* lanthanum lutetium oxide [R-3, No. 148], hole carriers: HSE06+SOC Seebeck coefficient at 600 K (doping 1e+18 per cm³) 776 μV/K, Seebeck coefficient at 600 K (doping 1e+19 per cm³) 577 μV/K, Seebeck coefficient at 600 K (doping 1e+20 per cm³) 380 μV/K, Seebeck coefficient at 600 K (doping 1e+21 per cm³) 185 μV/K
* RuCuTi2 [Fm-3m, No. 225]: r²SCAN elastic constant C44 80.91 GPa, Poisson's ratio (Hill average) 0.380, longitudinal speed of sound in a polycrystal 5.767 km/s, transverse speed of sound in a polycrystal 2.537 km/s, elastic Debye temperature 350.4 K